Simulation summary

* PtCuAl3 (P3m1), on the lattice of NiCuAl3: GGA-PBEsol bulk resistivity × MFP, c direction 18.27 10⁻¹⁶ Ω m²
* LuIrS3 (Pnma): HSE calculated energy band gap 2.17 eV
* VMoN2 (Pmm2): GGA-PBEsol D(E) averaged from about 0.2 eV below to about 0.2 eV above E$_F$ 0.466 states/eV per atom, average Fermi velocity 3.968 10⁵ m/s, Hill-averaged shear modulus G$_H$ 242.9 GPa, polycrystalline Young's modulus (Hill) 597.5 GPa, orientationally averaged unscreened plasma frequency 5.037 eV, ρ$_{0λ}$ averaged over transport directions 8.648 10⁻¹⁶ Ω m²
* AlBNP (P3m1), +2.4% biaxial strain parallel to (0001), zero out-of-plane strain: PW91 E(ε) − E(0) 17.12 meV per atom, average in-plane stress (tensile positive) 9.185 GPa
* NiPtGe (P4/nmm): r²SCAN total magnetic moment per atom 0.00 Bohr magnetons per atom
* thallium carbodiimide (Tl$_2$CN$_2$) (P-1): r2SCAN+rVV10 calculated minimum direct band gap 2.13 eV
* Au$_3$ScBr$_6$ (P312): r²SCAN ΔE$_f$ -0.83 eV per atom
* Ca$_3$Si$_8$P$_8$Cl$_6$ (P312): r2SCAN+rVV10 total magnetic moment per atom 0.00 Bohr magnetons per atom
* AgAl$_3$ (P-6m2): GGA-PBEsol bulk modulus B$_0$ 92 GPa
* NaLiMnO$_2$ (P-4m2): r²SCAN D$_{calc}$ 2.97 g/cm^3, energy above the lowest-energy combination of other phases 93 meV per atom, cohesive energy per atom 4.07 eV per atom
* alpha-diplatinum silicide, at 1.5 GPa: SevenNet-l3i5 (machine-learned potential) (remark: doubtful: this method may have relaxed the cell to another structure than the given one) lowest ω$_{opt}$(Γ) (< 0 if imaginary) 129.9 cm^-1
* Cs$_2$YbI$_2$Br$_2$ (I4/mmm): r2SCAN+rVV10 D$_{calc}$ 4.33 g/cm^3, energy above the lowest-energy combination of other phases 92 meV per atom, cohesive energy per atom 3.28 eV per atom
* indium sulfide bromide (InSBr) (R3m): r²SCAN hole effective mass in the heaviest direction 3.19 mₑ, VB1–VB2 splitting at the VBM 0.33 eV, minimum CB to CB+1 separation ΔE$_{min}$ around the CBM 2.79 eV, smallest energy separation to the next band among states near the valence band maximum 0.00 eV, mean intralayer effective mass of holes with the r²SCAN functional 3.19 mₑ
* InGaAl2Se6 (R3), ε_[11-20] = +1%, uniaxial: GW (G₀W₀@PBEsol) (remark: doubtful: the step to a band edge, which was taken from another method's bands, may not hold here) calculated minimum vertical band gap 0.950 eV
* MgPdSn (P63mc): GGA-PBEsol total magnetic moment per atom 0.00 Bohr magnetons per atom
* ScTaB$_2$(100) surface (Pmn2$_1$), film thickness 7.8 Å: GGA-PBEsol surface formation energy 2.90 J/m^2